Within HSEsol, orthorhombic La2ZnO4 (lanthanum zinc oxide) (Pnma) is found to have an atomic volume of 16.8 Å^3/atom.
An yttrium atom occupying a barium lattice site (YBa) in monoclinic Ba2LaAg5S6 (barium lanthanum silver sulfide) (C2/m) (under the most favorable growth conditions for the defect) was studied in r2SCAN with HSE06 band edges, where its energy of formation for net charge +1 with the electron chemical potential at the VBM equals 0.31 eV and its energy of formation for net charge -1 with the electron chemical potential at the VBM equals 4.37 eV.